Simulation summary

## Rb<sub>3</sub>KCe<sub>2</sub>Se<sub>6</sub> (C2/m)
DFT-HSE06 results
calculated lowest direct bandgap: 1.80 eV
calculated E<sub>gap</sub> with SO coupling: 1.52 eV
calculated smallest direct gap including spin–orbit coupling (SOC): 1.58 eV

## Gd<sub>2</sub>Be<sub>3</sub>W<sub>2</sub>O<sub>12</sub> (I4<sub>1</sub>/acd)
DFT-HSE06 results
calculated lowest direct bandgap: 4.05 eV